Calculated properties

Cs$_2$ZnSnTe$_2$Se$_2$ (C2, #5) was studied in PET-OMat-S (machine-learned potential), where its bulk modulus equals 15 GPa.